First-principles data

| Crystal | Symmetry | Theory | La 5d partial density of states at the Fermi level per eV per La atom | La 4f partial density of states at the Fermi level per eV per La atom | O 2p partial density of states at the Fermi level per eV per O atom | N 2p partial density of states at the Fermi level per eV per N atom |
|---|---|---|---|---|---|---|
| monoclinic La₆O₅N | C2/m, #12 | r²SCAN | 0.60 | 0.16 | 0.046 | 0.067 |